Calculated properties

formula & symmetry & case & theory & result & measured \\
\hline
Zn2Ni3P & R-3m & - & DFT-r2SCAN & energy above hull 45 meV/atom; cohesive energy 3.71 eV/atom; states at Fermi level 0.55 per eV per atom; unenhanced Sommerfeld coefficient 7.86 mJ/(mol K²); density 7.92 g/cm³ & - \\
CuRh3V2 & Cmmm & - & DFT-r2SCAN & energy above hull 40 meV/atom; cohesive energy 5.26 eV/atom; states at Fermi level 0.61 per eV per atom; unenhanced Sommerfeld coefficient 8.70 mJ/(mol K²); density 9.92 g/cm³ & - \\
Sr2MgCu2 & Immm & - & DFT-r2SCAN & energy above hull 69 meV/atom; cohesive energy 2.64 eV/atom; states at Fermi level 0.56 per eV per atom; unenhanced Sommerfeld coefficient 6.60 mJ/(mol K²); density 4.09 g/cm³ & - \\
Y8O12F2 & C2/m & - & a learned potential, quasi-harmonic to first order, at constant pressure, without any electrons' part, on a structure that the potential relaxed and DFT didn't & heat capacity at constant pressure at 300 K by a learned potential 447 J/(mol K) & - \\
Lu3Ni7B2 & P63/mmc & - & DFT-r2SCAN & energy above hull 0.0 meV/atom; cohesive energy 5.37 eV/atom; states at Fermi level 0.45 per eV per atom; unenhanced Sommerfeld coefficient 12.7 mJ/(mol K²); density 10.54 g/cm³ & - \\
NiCuTi4 & P4/mmm & pressure: 8 GPa & PBEsol+DMFT & electronic heat capacity coefficient γ 10.392 mJ/(mol K²) & - \\
Sn2Rh4YCa & P-6m2 & (11-20) surface, 4.4 Å slab & PBEsol+DMFT & electronic heat capacity coefficient γ 16.416 mJ/(mol K²) & - \\
MoSi2-type PdZr2 & - & - & DFT-PBEsol & lowest optical phonon at the zone centre (negative if imaginary) 121.1 cm⁻¹; mean linear thermal expansion coefficient at 300 K 9.627 10⁻⁶/K; mean Grüneisen parameter at 300 K 1.857; heat capacity at constant pressure at 300 K 74.58 J/(mol K); entropy at 298.15 K 118.26 J/(mol K) & - \\
Ba3GeS5 & I4/mcm & - & r2SCAN+rVV10 & isochoric heat capacity (50 K) 86.4 J/(mol K); isochoric heat capacity (100 K) 149.4 J/(mol K); isochoric heat capacity (200 K) 194.4 J/(mol K); isochoric heat capacity (298 K) 208.8 J/(mol K); isochoric heat capacity (600 K) 220.5 J/(mol K); isochoric heat capacity (1000 K) 223.2 J/(mol K) & - \\
CoCr2C & Pnma & - & PBEsol+DMFT & electronic heat capacity coefficient γ 12.076 mJ/(mol K²) & - \\
GeS2 & I-42d & - & r2SCAN, harmonic & ratio of the lowest phonon gap's upper edge to its lower (1 if there is no gap) by r2SCAN 1.49; zero-point energy by r2SCAN 43.8 meV per atom; vibrational entropy at 298 K by r2SCAN 85.8 J/(mol K) & GeS2 (orthorhombic, Fdd2): standard entropy = 87.4 J/(mol K) (298 K) \\
Cu11NiCa & C2/m & - & DFT-r2SCAN & energy above hull 26 meV/atom; cohesive energy 3.84 eV/atom; states at Fermi level 0.36 per eV per atom; unenhanced Sommerfeld coefficient 11.2 mJ/(mol K²); density 7.93 g/cm³ & - \\